Simulation summary

Compound & Symmetry & Theory & Result \\
\hline
BaWN₃ & P1 & DFT (PBEsol) & unit cell volume 152.0 Å³; number of atoms in the cell 10; volume per atom 15.20 Å³ \\
AuInSn₂ & P3̄m1 & WC & unit cell volume (4 atoms) 104.1 Å³; volume per atom 26.02 Å³ \\
Cs₂NaAuO & P4/mmm & r2SCAN meta-GGA & unit cell volume 161.1 Å³; number of atoms in the cell 5 \\
Sr2SnTe3 & C2/m & r2SCAN meta-GGA & volume of the unit cell 434.5 Å³; number of atoms in the cell 12 \\
TiSiC₂ & R3m & SevenNet-0 (machine-learned potential) & cell volume V (hexagonal axes, Z = 12) 563.4 Å³ \\
beta-SnB₄O₇ & - & r2SCAN+rVV10 & unit cell volume (Z = 2) 202.8 Å³; volume per atom 8.450 Å³ \\
ZnCr2Se4 & Fd-3m & DFT (PBE) & volume of the unit cell 1187 Å³; number of atoms in the cell 56; volume per atom 21.20 Å³ \\
Cs₂NaAlBr₆ & Fm3̄m & r2SCAN meta-GGA & volume of the conventional unit cell 1296 Å³; number of atoms in the cell 40 \\